- Sr4AuO6 [R-3c, #167]: DFT (r2SCAN) magnetization 0.069 T
- NaPuVBr6 [P-31c]: r2SCAN+U+rVV10 magnetization 0.34 T
- Tl2Mn(SO4)2·6H2O [P21/c, #14]: r2SCAN+U+rVV10 magnetization 0.17 T
- BaSrAg [I4mm, #107]: DFT (r2SCAN) magnetization 0.012 T, spin polarization at E_F 4 %